Simulation summary

According to r2SCAN+rVV10, BaUO4 (R-3m) has a unit-cell volume (hexagonal axes, Z = 3) of 266.4 Å³.
At the PET-OMat-S (machine-learned potential) level, orthorhombic Hf3WSi8 (Amm2, #38) shows a unit-cell volume (24 atoms) of 380.4 Å³.